Calculated properties

Compound & Symmetry & Method & Result \\
\hline
CaIrSn & Pnma & DFT (r2SCAN) & unit cell volume (Z = 4) 260.9 Å³; volume per atom 21.74 Å³ \\
TbDy$_{2}$Ru & Pnma, no. 62 & DFT (r2SCAN) & volume of the unit cell 421.6 Å³; number of formula units Z 4 \\
PbF2 & I4/mmm & DFT (r2SCAN) & unit cell volume 87.84 Å³; number of formula units Z 2; volume per atom 14.64 Å³ \\
Mo$_{2}$CP & P6$_{3}$/mmc, no. 194 & DFT (LDA) & conventional cell volume (8 atoms) 96.68 Å³ \\